Computed values

[r2SCAN+rVV10] C₁₈H₂₂MgO₁₄ [P-1]: electron DOS effective mass = 2.6 m_0, electron effective density of states (Nc) at 300 K = 1e+20 per cm³, energy separation between the two lowest conduction bands = 0.16 eV, mh* = 6.4 m_0, valence-band density-of-states effective mass = 5.0 m_0, VB effective density of states at 300 K = 2.8e+20 per cm³
[DFT (r2SCAN)] BaSr8Au4 [C2/m]: Drude plasma frequency = 2.06 eV, root-mean-square Fermi velocity = 3.25 ×10⁵ m/s, ρλ = 40.5 ×10⁻¹⁶ Ω m², minimum plasma energy ħω_p = 1.92 eV, maximum plasma frequency = 2.13 eV, resistivity–mean free path product along the best axis = 35.7 ×10⁻¹⁶ Ω m²
[DFT (r2SCAN)] LaPt₂In₇ [I4/mmm]: bulk elastic modulus = 80 GPa
[hybrid DFT (HSE06)] CuAg₃Si₂Se₆ [P1], pressurized to 0.5 GPa: wavenumber of the lowest-lying optical phonon at the Brillouin zone centre (negative if imaginary) = 29.04 cm^-1